AuY [Cmcm] / r2SCAN+SOC / unit cell volume: 189.1 Å³ / number of formula units Z: 4
Ru$_2$BaO$_6$ [Pbam] / r2SCAN / unit cell volume: 231.0 Å³ / number of atoms in the cell: 18
Li$_2$SiSeO$_6$ [R3] / PET-OMat-S (machine-learned potential) / unit cell volume (hexagonal axes, Z = 3): 282.9 Å³
InPt$_5$P [P4/mmm] / MACE-MPA-0 (machine-learned potential) / unit cell volume (7 atoms): 112.5 Å³
Ni$_5$V [Cmmm] / N12 / unit cell volume: 127.9 Å³ / number of formula units Z: 2
Ca$_4$SbTe$_2$Cl [I4/mmm] / HSE06 / unit cell volume (Z = 2): 502.2 Å³
In$_2$CdSe$_2$Te$_2$ [C2] / PBEsol+D3(BJ) / unit cell volume (Z = 2): 421.9 Å³
calcite-type ZnCO$_3$ / MS2 / unit cell volume (hexagonal axes): 279.0 Å³ / number of atoms in the cell: 30 / volume per atom: 9.300 Å³
Mg2ZnN2 [I4/mmm] / PET-OMAD-S (machine-learned potential) / unit cell volume (Z = 2): 118.4 Å³
Ga$_2$MgC$_2$ [P$\bar{6}$m2] / r2SCAN / unit cell volume (Z = 1): 67.46 Å³
PbHfO3 [P63/mmc] / r2SCAN / unit cell volume: 435.8 Å³ / number of formula units Z: 6 / volume per atom: 14.53 Å³
In$_4$CuAg [I422] / r2SCAN / unit cell volume: 252.2 Å³ / number of atoms in the cell: 12 / volume per atom: 21.02 Å³
zinc-blende HgTe / PET-MAD-S 1.6+D3(BJ) (machine-learned potential) / unit cell volume: 279.1 Å³ / number of formula units Z: 4 / volume per atom: 34.88 Å³
ZnHgCdTe$_3$ [Cc] / PBE / unit cell volume (Z = 4): 810.7 Å³ / volume per atom: 33.78 Å³
AlInP$_2$ [P3m1] / MACE-MPA-0 (machine-learned potential) / unit cell volume (4 atoms): 94.23 Å³ / volume per atom: 23.56 Å³
CrHf$_4$N$_4$ [I4/m] / PBEsol / unit cell volume: 210.8 Å³ / number of formula units Z: 2 / volume per atom: 11.71 Å³
RhCr [R$\bar{3}$m] / PBEsol (remark: not the ground state; doubtful) / unit cell volume (hexagonal axes): 75.32 Å³ / number of atoms in the cell: 6 / volume per atom: 12.55 Å³
Pt$_3$Ho [Pm$\bar{3}$m] / vdW-DF2 / unit cell volume (4 atoms): 76.76 Å³
rock-salt YSe / PBE / unit cell volume (8 atoms): 191.8 Å³
Na4Au2PAs [Amm2] / r2SCAN / unit cell volume: 350.9 Å³ / number of formula units Z: 2 / volume per atom: 21.93 Å³
KNa2PO4 [I-42m] / r2SCAN / unit cell volume: 221.3 Å³ / number of formula units Z: 2 / volume per atom: 13.83 Å³
Pt [Fm$\bar{3}$m] / LDA / unit cell volume (4 atoms): 58.88 Å³
AuCuPd$_2$V$_6$ [Amm2] / r2SCAN / unit cell volume (20 atoms): 276.5 Å³
Li$_2$CsSb [Pmmn] / PBEsol / unit cell volume (8 atoms): 245.7 Å³ / volume per atom: 30.71 Å³